Formula	Space group	Theory	Result
Ni3Ag2In	C2	DFT-PBEsol	conventional cell volume 167.2 Å³; number of atoms in the cell 12
V6RhCu	Pm-3	DFT (r2SCAN)	unit cell volume (8 atoms) 104.6 Å³